Calculated properties

CsIrO2 [R-3m] by SevenNet-l3i5 (machine-learned potential) → incompressibility 116 GPa